Zn-Ga compound ZnGa7 [Fm-3m, cubic]
functional: r2SCAN meta-GGA
real part of the dielectric constant at a wavelength of 633 nm: -63
imaginary relative permittivity (2nk) at 633 nm: 17

cesium barium yttrium iodide CsBa2YI8 [P2/m, monoclinic]
functional: r2SCAN+rVV10
Cs 5p orbital occupancy per atom: 6.0
Cs 5p-band center vs. VBM (occupied states): -7.25 eV
Ba 5p orbital occupancy per atom: 6.0
Ba 5p-band center vs. VBM (occupied states): -12.61 eV
Y 4d orbital occupancy per atom: 1.7
I 5p orbital occupancy per atom: 5.6

Ba7InB6O18 [R-3, rhombohedral]
functional: r2SCAN meta-GGA
magnetisation μ0M: 0.024 T
DOS spin polarization at EF: -100 %

LiScI4O12 [P-1, triclinic]
functional: HSE06 hybrid DFT
calculated minimum vertical gap between the valence and conduction bands: 4.86 eV
calculated fundamental gap including spin–orbit effects: 4.80 eV
calculated lowest direct bandgap including spin-orbit interaction: 4.80 eV

Hg-Cu compound HgCu4 [I4/m, tetragonal]
functional: WC
lowest optical-branch frequency at the BZ center (negative for an imaginary mode): 120.2 1/cm

Ti-In compound Ti2In3 [P4/m, tetragonal], (110) face, 9.5 Å film
functional: DFT-LDA
work function: 4.2 eV

mercury cadmium oxide HgCdO2 [C2/m, monoclinic], Cd_i
functional: HSE06 hybrid DFT
remark: further charges may be stable; The perfect crystal gains by a distortion that a defect or a carrier set off in the larger supercell, so it is probably unstable at 0 K, and these numbers are for the undistorted form
charge-state transition level (2+/1+) referenced to the VBM: 1.27 eV
charge-state transition level (2+/1+) under the CBM: 0.71 eV
charge-state transition level (1+/0) referenced to the VBM: 1.42 eV
charge-state transition level (1+/0) under the CBM: 0.56 eV

La2Pd5Zn4 [Fmmm]
functional: r2SCAN meta-GGA
formation enthalpy: -0.7 eV atom⁻¹

CaF2-type NiSi2(110)/cubic ZnS(110)
functional: r2SCAN+rVV10 with HSE06 band edges
remark: this method failed a lab check: a barrier's change between two metals on one substrate
Schottky barrier to the conduction band: 1.20 eV
Schottky barrier to the valence band: 2.20 eV

PbTa2V2O11 [R-3m]
functional: r2SCAN meta-GGA
G-modulus: 41.8 GPa
elastic modulus: 111 GPa
Poisson ratio (ν): 0.33
density: 5.83 g/cm^3
bulk modulus: 105 GPa
elastic anisotropy index Aᵁ: 0.47

monoclinic MnZnLa2O6, at 300 K
functional: r2SCAN+U
third-order force as a percentage of the second-order force for classical thermal displacements: 14
percent 4-phonon contribution to τ⁻¹ of heat-carrying phonons: 6
Wigner coherence term as a percentage of total κL: 13

VHfCN [Pmn2_1, orthorhombic]
functional: DFT-LDA
remark: doubtful: it includes the strain energy of another functional's geometry
formation enthalpy: -0.9 eV atom⁻¹